Sr2InGa in P21/m by r²SCAN → volume of the conventional unit cell 266.9 Å³, number of formula units Z 2, volume per atom 33.36 Å³
Ta7Ni in Im-3m by GGA-PBEsol → volume of the conventional unit cell (16 atoms) 267.9 Å³, volume per atom 16.75 Å³
YI3 in P63/mmc by HSE06+D3 → volume of the conventional unit cell (Z = 2) 356.6 Å³
PtCuAl2 in Cmme by DFT-LDA → volume of the conventional unit cell 213.8 Å³, number of atoms in the cell 16, volume per atom 13.36 Å³
Na8Ir(HF2)F10 in C2/m by r²SCAN → volume of the conventional unit cell (Z = 2) 569.8 Å³, volume per atom 12.95 Å³
PtLiZn in I4mm by PET-OMat-S (machine-learned potential) → volume of the conventional unit cell (6 atoms) 83.19 Å³
Zr3V3C5N in P4/mmm by r2SCAN+D3(BJ) → volume of the conventional unit cell (12 atoms) 132.4 Å³
ZrRh2Cu in P4/mmm by r2SCAN+rVV10 → volume of the conventional unit cell (4 atoms) 58.52 Å³
B1 LiCl by PET-OMat-S (machine-learned potential) → volume of the conventional unit cell 136.0 Å³, number of atoms in the cell 8
MgZnSe2 in P3m1 by vdW-DF-cx → volume of the conventional unit cell (4 atoms) 100.8 Å³
Zn2PtO4 in P4122 by HSE → volume of the conventional unit cell (Z = 4) 311.6 Å³
HfZr2S2Se4 in P3m1 by r2SCAN+D3(BJ) → volume of the conventional unit cell (9 atoms) 220.2 Å³, volume per atom 24.47 Å³
PbHfO3 in Pnma by SevenNet-0 (machine-learned potential) → volume of the conventional unit cell 282.8 Å³, number of formula units Z 4, volume per atom 14.14 Å³
Ti2Rh5GaB2 in P4/mbm by r²SCAN → volume of the conventional unit cell 251.2 Å³, number of atoms in the cell 20, volume per atom 12.56 Å³
Sc2C in R-3m by r²SCAN → volume of the conventional unit cell (hexagonal axes, Z = 3) 159.5 Å³
CsNd2CuSe4 in C2/m by HSE → volume of the conventional unit cell 950.1 Å³, number of formula units Z 4